Simulation summary

- SrCd₅ (space group P6/mmm): SOGGA11 (remark: doubtful: it relaxed to a cell whose proportions differ from the given one's by over 8%) volume of the conventional unit cell 174.1 Å³, number of atoms in the cell 6
- ZrGaH (space group Pnma): DFT-r2SCAN volume of the conventional unit cell (Z = 4) 155.5 Å³, volume per atom 12.96 Å³
- TmMn₄C₄ (space group P4₂/nmc): DFT-PBE volume of the conventional unit cell (Z = 2) 165.2 Å³
- o-YMO: r2SCAN+U volume of the conventional unit cell 227.6 Å³, number of atoms in the cell 20
- kesterite copper cadmium germanium selenide (space group I4̄): PBEsol+D3 volume of the conventional unit cell 353.4 Å³, number of atoms in the cell 16, volume per atom 22.08 Å³
- Al₄GeSb₂Se (space group I4̄2m): DFT-r2SCAN volume of the conventional unit cell (16 atoms) 425.2 Å³
- Ti₂TaRe₃ (space group P4/mmm): DFT-r2SCAN volume of the conventional unit cell 92.34 Å³, number of atoms in the cell 6
- cubic barium titanium oxide (space group Pm3̄m): DFT-r2SCAN volume of the conventional unit cell 63.89 Å³, number of formula units Z 1